DFT results

| crystal | symmetry | case | method | conduction band minimum below the vacuum level [eV] |
|---|---|---|---|---|
| CsClF6 | R-3m, no. 166 | (11-20) slab, thickness t = 14.3 Å | DFT-HSE06 | 4.45 |
| ordered MoSe1.5S0.5 | P-6m2, no. 187 | (0001) slab, outermost layer Se, subsurface Mo, Se, Se, Mo, Se and S, from the bulk band edges | DFT-HSE06 | 4.72 |
| ordered Hf0.5Ti0.5PtSe4 | - | Nb-on-Pt substitution (Nb_Pt) (site 1 of 2) in a sheet, substitution level 1/4 | DFT-r2SCAN | 4.89 |
| double perovskite strontium copper tellurate | - | (100) slab, outermost layer 2 O, subsurface Sr2CuTeO2, from the bulk band edges | DFT-HSE06 | 3.75 |
| BaZrP2 | R-3m | (11-20) surface, 3.9 Å film | TM | 2.69 |
| SrSn2Te3 | P-3m1, no. 164 | (11-20) slab, thickness t = 9.0 Å | HISS | 2.94 |
| Li2CuO2 (dilithium cuprate) | Immm, no. 71 | (101) slab, outermost layer half a layer of Cu, subsurface Li, from the bulk band edges | DFT-r2SCAN | 3.47 |
| SrZnPF | P4/nmm | (102) surface, ending in ZnF over SrP, from the bulk band edges | DFT-HSE06 | 2.32 |